First-principles data

With r2SCAN+U, we obtain for orthorhombic MnSmO$_3$ (at T = 600 K) a median free path ℓ of the phonons that carry heat of 17 nm, a median speed of heat-carrying phonons of 2.9 km s⁻¹ and a median relaxation time τ of the heat carriers of 4.8 ps.
With DFT-r2SCAN, we obtain for triclinic VMn$_2$S$_4$ (P-1) (at T = 600 K) a median free path ℓ of the phonons that carry heat of 24 nm, a median speed of heat-carrying phonons of 3.0 km s⁻¹ and a median relaxation time τ of the heat carriers of 7.1 ps.
With DFT-r2SCAN, we obtain for inverse spinel SnMg$_2$O$_4$ (Imma) (at T = 300 K) a median free path ℓ of the phonons that carry heat of 140 nm, a median speed of heat-carrying phonons of 4.0 km s⁻¹ and a median relaxation time τ of the heat carriers of 30 ps.
Calculations on defect chalcopyrite Ga$_2$MnSe$_4$ (at T = 600 K) with DFT-r2SCAN yield a median free path ℓ of the phonons that carry heat of 42 nm, a median speed of heat-carrying phonons of 2.0 km s⁻¹ and a median relaxation time τ of the heat carriers of 19 ps.